{"formula": "MgGaCrO₄", "sg": "P4₁22", "xc": "r²SCAN+U", "largest local spin moment inside an integration sphere [μ_B]": 2.45, "stabilization energy of the best altermagnetic state over the best competing magnetic state [meV per magnetic atom]": -0.4}
{"formula": "Cs2MnTe2", "sg": "Ibam", "xc": "r²SCAN", "magnetic ordering temperature in the mean-field approximation [K]": 382, "Curie–Weiss θ [K]": -400, "energy span of the magnon dispersion [meV]": 39, "spin-wave velocity vsw (maximum) [km/s]": 21}
{"formula": "La₃Ru₂In₂", "sg": "Pnma", "xc": "r²SCAN", "La 5d partial density of states at the Fermi level per eV per La atom": 0.45, "La 4f partial density of states at the Fermi level per eV per La atom": 0.063, "Ru 4d partial density of states at the Fermi level per eV per Ru atom": 0.47, "In 5s partial density of states at the Fermi level per eV per In atom": 0.033, "In 5p partial density of states at the Fermi level per eV per In atom": 0.40}
{"formula": "antifluorite Li₂O(111) on top of orthorhombic RbO(013)", "xc": "r²SCAN+rVV10", "separation work [J/m²]": 0.124, "shortest distance across the interface [Å]": 2.83, "interface dipole (ID) [eV]": 0.248}
{"formula": "K3Rh(C2O4)2Cl2·4H2O", "sg": "C2/m", "case": "holes", "xc": "HSE06 + SOC", "remark": "The holes are so heavy that they may hop rather than move in bands, which the calculation assumes", "S (900 K, doping 1e+18 cm⁻³) [uV/K]": 809, "S (900 K, doping 1e+19 cm⁻³) [uV/K]": 610, "S (900 K, doping 1e+20 cm⁻³) [uV/K]": 412, "S (900 K, doping 1e+21 cm⁻³) [uV/K]": 216}
{"formula": "Ca₂Ir₄Ge₃As", "sg": "P4̄m2", "xc": "r²SCAN", "plasma frequency [eV]": 3.80, "rms Fermi velocity ⟨v_F²⟩^(1/2) [×10⁵ m/s]": 4.92, "bulk resistivity × electron mean free path [×10⁻¹⁶ Ω m²]": 18.2, "ωp,min [eV]": 2.20, "ħω_p (max) [eV]": 4.38, "resistivity–mean free path product along the best axis [×10⁻¹⁶ Ω m²]": 14.1}
{"formula": "RbReO4", "sg": "I41/a", "case": "(114) surface", "xc": "r²SCAN", "surface energy σ [J/m²]": 0.21}
{"formula": "CoRh₂Zn", "sg": "P4/mmm", "xc": "r²SCAN", "ε″ (interband, 3 eV)": 13, "ε″ (interband, 5 eV)": 5.4}